Calculated properties

Ba$_{2}$PrRuO$_{6}$ (C2/m) was studied in DFT-r2SCAN, where its Weiss temperature neglecting the 4f magnetic moments equals -209 K.